ZnCN2 [I-42d], holes
functional: HSE06 with spin–orbit coupling
maximum power factor divided by relaxation time at 300 K: 22 ×10¹⁰ W/(m K² s)
maximum power factor divided by relaxation time at 600 K: 44 ×10¹⁰ W/(m K² s)
maximum power factor divided by relaxation time at 900 K: 57 ×10¹⁰ W/(m K² s)

Sc2IrAl3 [P63/mmc]
functional: DFT-r2SCAN
unscreened Drude plasma energy: 2.17 eV
minimum unscreened plasma energy over polarizations: 1.68 eV
lowest plasmon energy: 17.14 eV
solar absorptivity of the opaque material: 45 %
light transmittance τv of a 10 nm layer: 23 %
hyperbolic bandwidth: 0.00 eV